Computed values

tetragonal Ir₂CoNiAl₄ (P4mm) | PET-OMat-S (machine-learned potential) | formation enthalpy: -0.8 eV/atom
half-Heusler YNiSb | PBE0 | formation enthalpy: -1.1 eV/atom
TiPd2Cu (Pmmn) | r2SCAN meta-GGA | formation enthalpy: -0.5 eV/atom
Cs2CuTaSe4 (Fddd) | r2SCAN meta-GGA | formation enthalpy: -1.2 eV/atom
rhombohedral Sc₆SeO₁₂ (R3̄) | HSE06 hybrid DFT | formation enthalpy: -3.1 eV/atom
LiBaMg2AlSi3O10F2 (P1) | r2SCAN meta-GGA | formation enthalpy: -3.2 eV/atom
tetragonal Nb₂W (I4/mmm) | RPA@r²SCAN | formation enthalpy: 0.0 eV/atom
rhombohedral CsIrS₂ (R3̄m) | r2SCAN meta-GGA | formation enthalpy: -0.8 eV/atom
TaIr (P4/mmm) | mBEEF (remark: doubtful: it includes the strain energy of another functional's geometry) | formation enthalpy: -0.6 eV/atom
monoclinic ZnGePAs (Cc) | PET-OMat-S (machine-learned potential) | formation enthalpy: -0.2 eV/atom
C15H6BrNO3 (P-1) | r²SCAN+rVV10 | formation enthalpy: -0.1 eV/atom
orthorhombic MnCuAu₁₄ (Amm2) | r2SCAN meta-GGA | formation enthalpy: 0.0 eV/atom